formula	symmetry	system	theory	remark	result
Fm-3m Al(100)/P42/mnm CrO2(100) interface	-	-	r2SCAN+rVV10	-	ideal work of separation 4.11 J m⁻²; closest atomic contact across the interface 1.77 Å; contact potential difference -2.14 eV
Y2NiSi	P21/m	-	r2SCAN	-	Re εr at 633 nm wavelength 1.6; imaginary part of the dielectric function at 633 nm 17
Sc3Ge	I-4	-	r2SCAN	-	heat of formation -0.6 eV atom⁻¹
platinum (Pt)	R-3m	-	r2SCAN	-	R at λ = 450 nm 69 %; R at λ = 550 nm 75 %; R at λ = 633 nm 78 %; R at λ = 650 nm 78 %
a-TiO1.71N0.19/Ge7Sn interface	-	-	r2SCAN with hybrid band edges	a learned potential made the glass; this method failed its lab check	conduction-edge offset (TiO1.71N0.19 minus Ge7Sn) 1.299 eV; valence-edge offset (barrier for holes from Ge7Sn into TiO1.71N0.19) 2.593 eV
SrIn3Bi3	P21/m	-	r2SCAN+rVV10	-	average volume per atom 31 Å³/atom
La3O2Se2	C2/m	-	r2SCAN	-	density of electronic states at εF 0.30 per eV per atom
Mg4Cd3O7	I4/mmm	-	r2SCAN	-	theoretical density 5.778 g/cm³; average distance from each atom to its closest neighbor 2.109 Å; a 3.172 Å; lattice constant c 31.22 Å; avg. NN distance at the Cd site (6 neighbors) 2.313 Å
Lu2WO6	P212121	N on O's site, site 4a at 0.18 0.64 0.82	HSE06	further charges may be stable	triple donor level (3+/2+) above Ev 1.10 eV; triple donor level (3+/2+) below Ec 3.87 eV; double donor level (2+/1+) above Ev 1.79 eV; double donor level (2+/1+) below Ec 3.17 eV; donor level (1+/0) above Ev 2.04 eV; donor level (1+/0) below Ec 2.93 eV
WCu	Pmmn	-	PBEsol	-	heat of formation 0.3 eV atom⁻¹
Cu2Co2TeO6	C2/m	-	PET-OMat-S (machine-learned potential)	-	softest optical mode frequency at q = 0 (negative if unstable) 60.46 cm^-1
Ge3Si3C2	Pmm2	-	HSE06	-	calculated electronic band gap 0.5 eV
(221)-oriented LaNiB3O7 surface	Cmme	terminated by 2 O, with B beneath, from the bulk band edges	r2SCAN+U	-	surface ionization energy 6.5 eV
VFe9Al2	P4/mmm	-	r2SCAN	-	width of the photon-energy range with hyperbolic dispersion 0.00 eV; average interband contribution to Im(ε) in the 800–2500 nm range 52
(110)-oriented YZn12 surface	I4/mmm	terminated by half a plane of Zn, with 2 Zn and YZn2 beneath	r2SCAN	-	work function 4.3 eV
CrSAt	Pmmn	-	HSE06	-	calculated direct band gap 1.11 eV